First-principles data

Q: What does DFT (PBEsol) give for rhombohedral Ca3As2O8 (R-3m)?
A: The unit-cell volume (hexagonal axes, 39 atoms) is 490.5 Å³.

Q: What does SCAN+rVV10 give for monoclinic MnHgH6 (C2/m)?
A: The unit-cell volume is 160.3 Å³ and the number of atoms in the cell is 16.

Task: estimate the r²SCAN+U result for α-CrPO4.
Answer: unit-cell volume (Z = 12) 853.9 Å³

Q: What does DFT (PBEsol) give for tetragonal ZnAuAgCl4 (I-4)?
A: The unit-cell volume is 344.5 Å³, the number of formula units Z is 2 and the volume per atom is 24.61 Å³.

Task: estimate the rev-vdW-DF2 result for MgB12C2 (Imma).
Answer: unit-cell volume 435.6 Å³ and number of formula units Z 4

Task: estimate the DFT (r2SCAN) result for orthorhombic Sn9Ni5Fe4 (Cmmm).
Answer: unit-cell volume (Z = 2) 635.0 Å³

Q: What does DFT (PBEsol) give for cubic Cu3Mg3Sb4 (P-43m)?
A: The unit-cell volume (Z = 1) is 238.0 Å³.

Q: What does r²SCAN+rVV10 give for triclinic C6H18B10O2 (P-1)?
A: The unit-cell volume is 608.4 Å³, the number of formula units Z is 2 and the volume per atom is 8.450 Å³.

Task: estimate the PET-OMat-S (machine-learned potential) result for tetragonal Pb3BeS4 (I-42m).
Answer: unit-cell volume 467.4 Å³ and number of atoms in the cell 16

Task: estimate the SCAN+rVV10 result for tetragonal B7N4Sb3 (I-4m2).
Answer: unit-cell volume 308.5 Å³, number of formula units Z 2 and volume per atom 11.02 Å³

Task: estimate the CHGNet 0.3.0 (machine-learned potential) result for hcp Y.
Answer: unit-cell volume 65.82 Å³ and number of atoms in the cell 2

Task: estimate the r²SCAN+rVV10 result for tetragonal SnSrLi2S4 (I-42m).
Answer: unit-cell volume (16 atoms) 352.5 Å³